First-principles data

With r2SCAN+rVV10, we obtain for Sr6Bi3As in P21/c a mean Bader charge (Sr) of 1.38 e, a mean Bader charge (Bi) of -2.06 e and a mean Bader charge (As) of -2.12 e.
Calculations on Ag2Au6Pd3 in C2/m with DFT-r2SCAN yield a mean Bader charge (Pd) of 0.03 e, a mean Bader charge (Ag) of 0.27 e and a mean Bader charge (Au) of -0.11 e.